Computed values

Calculations on rhombohedral AlGaN2 (R-3m) with DFT-LDA yield a volume of the conventional unit cell (hexagonal axes, 12 atoms) of 103.9 Å³ and a volume per atom of 8.655 Å³.
With DFT-LDA, we obtain for ThO2 (Fm-3m) a volume of the conventional unit cell (Z = 4) of 168.4 Å³.
With MACE-MPA-0 (machine-learned potential), we obtain for hexagonal SnNi (P6/mmm) a volume of the conventional unit cell of 104.4 Å³ and a number of formula units Z of 3.
Calculations on 1T-NbTe2 (P-3m1) with vdW-DF-cx yield a volume of the conventional unit cell of 77.01 Å³, a number of formula units Z of 1 and a volume per atom of 25.67 Å³.
Calculations on cubic AlNb3C (Pm-3m) with r²SCAN yield a volume of the conventional unit cell of 78.83 Å³ and a number of atoms in the cell of 5.
Calculations on Ca2MnSbO6 (P21/c) with r²SCAN yield a volume of the conventional unit cell of 234.4 Å³ and a number of formula units Z of 2.
Calculations on tetragonal Al6CuRh (P4/mmm) with GGA-PBEsol yield a volume of the conventional unit cell of 115.7 Å³ and a number of atoms in the cell of 8.
Calculations on orthorhombic Ti4ZrN5 (Immm) with r²SCAN yield a volume of the conventional unit cell of 201.9 Å³, a number of atoms in the cell of 20 and a volume per atom of 10.09 Å³.
Calculations on cubic CoRuMnSi (F-43m) with GGA-PBEsol yield a volume of the conventional unit cell of 187.5 Å³ and a number of formula units Z of 4.
With r2SCAN+rVV10, we obtain for orthorhombic Ni3CaO6 (Cmcm) a volume of the conventional unit cell of 449.6 Å³ and a number of atoms in the cell of 40.
Calculations on orthorhombic SnHfSi2O8 (Immm) with GGA-PBEsol yield a volume of the conventional unit cell (24 atoms) of 241.3 Å³.
Calculations on monoclinic WZnSr2O6 (P21/c) with vdW-DF-C09 yield a volume of the conventional unit cell (20 atoms) of 248.6 Å³.
With SG4, we obtain for orthorhombic HfSc2N (Immm) a volume of the conventional unit cell of 141.1 Å³ and a number of atoms in the cell of 8.
With GGA-PBE, we obtain for beta-HGaO2 (Pmn21) a volume of the conventional unit cell of 65.92 Å³, a number of atoms in the cell of 8 and a volume per atom of 8.240 Å³.
Calculations on tetragonal SnAu6Pd (I4/mmm) with r²SCAN yield a volume of the conventional unit cell (16 atoms) of 282.9 Å³.
With MACE-MPA-0 (machine-learned potential), we obtain for tetragonal In3Au (I4/mmm) a volume of the conventional unit cell (Z = 2) of 193.7 Å³.